DFT results

r²SCAN+rVV10 predicts that Cd<sub>2</sub>SiAs<sub>2</sub>Br<sub>2</sub> (I-42d, tetragonal) has a unit cell volume (112 atoms) of 3031 Å³.

HSE06 predicts that NbPt<sub>2</sub>Al<sub>5</sub> (Fmmm, orthorhombic) has a unit cell volume of 489.1 Å³, a number of formula units Z of 4 and a volume per atom of 15.29 Å³.

PET-OMat (a learned potential that was trained on PBE), at its own relaxed structure and not DFT's gives tetragonal Cr<sub>5</sub>Si<sub>3</sub> a unit cell volume (32 atoms) of 376.6 Å³.

PBEsol predicts that TaMo<sub>7</sub> (Cmmm, orthorhombic) has a unit cell volume of 249.2 Å³ and a number of atoms in the cell of 16.

r²SCAN+U+rVV10 predicts that CdI2-type TiCl<sub>2</sub> has a unit cell volume (3 atoms) of 68.85 Å³.

PBE+U gives CaFeV3O8 (Cmc21) a unit cell volume of 610.0 Å³ and a number of atoms in the cell of 52.

r²SCAN+rVV10 predicts that PuCl<sub>5</sub> (C2/c, monoclinic) has a unit cell volume (Z = 4) of 680.4 Å³ and a volume per atom of 28.35 Å³.

MACE-MPA-0 (machine-learned potential) predicts that Zr<sub>3</sub>Mo<sub>3</sub>Ge<sub>2</sub>Si (P-62m, hexagonal) has a unit cell volume of 155.1 Å³ and a number of formula units Z of 1.

r²SCAN gives SrCu<sub>2</sub>Sb<sub>2</sub> (P4/nmm, tetragonal) a unit cell volume of 224.3 Å³, a number of atoms in the cell of 10 and a volume per atom of 22.43 Å³.

SevenNet-l3i5 (machine-learned potential) predicts that GeBi<sub>2</sub>S<sub>2</sub>Te<sub>2</sub> (Imm2, orthorhombic) has a unit cell volume (Z = 2) of 472.2 Å³.

TPSS predicts that CuGaAl (I4mm, tetragonal) has a unit cell volume of 87.04 Å³, a number of formula units Z of 2 and a volume per atom of 14.51 Å³.

r²SCAN gives Pb(NO3)F (Imm2) a unit cell volume of 193.6 Å³ and a number of formula units Z of 2.

r²SCAN predicts that MgSn<sub>2</sub>TeO<sub>6</sub> (Fm-3m, cubic) has a unit cell volume of 500.3 Å³ and a number of atoms in the cell of 40.

PBEsol gives UAsS (P4/nmm, tetragonal) a unit cell volume of 114.5 Å³ and a number of formula units Z of 2.

rev-vdW-DF2 gives Mo2Sn2Se7S (Pm) a unit cell volume (12 atoms) of 278.1 Å³.

HSE06 predicts that C16 Zr<sub>2</sub>Ni has a unit cell volume (12 atoms) of 219.3 Å³ and a volume per atom of 18.27 Å³.

PET-OMat-S (machine-learned potential) predicts that TaSbS2 (P-6m2) has a unit cell volume of 84.57 Å³ and a number of formula units Z of 1.

r²SCAN+U predicts that CoO (P63/mmc) has a unit cell volume (Z = 4) of 77.68 Å³.

MACE-MPA-0 (machine-learned potential) gives TiSnO<sub>4</sub> (Cmmm, orthorhombic) a unit cell volume (12 atoms) of 139.6 Å³ and a volume per atom of 11.63 Å³.

r²SCAN predicts that DyBiV2O8 (I-4m2) has a unit cell volume (24 atoms) of 332.8 Å³.

PBEsol gives NbRh3Ge2 (P4/mmm) a unit cell volume (6 atoms) of 85.87 Å³.

r²SCAN+rVV10 gives MnHf<sub>2</sub>Te<sub>2</sub> (I4/mmm, tetragonal) a unit cell volume (Z = 2) of 236.9 Å³.

PBE predicts that RbCd4As3 (R-3m) has a unit cell volume (hexagonal axes) of 677.5 Å³ and a number of atoms in the cell of 24.

PBE predicts that Na<sub>4</sub>PNCl<sub>2</sub> (P3m1, trigonal) has a unit cell volume (8 atoms) of 171.6 Å³ and a volume per atom of 21.45 Å³.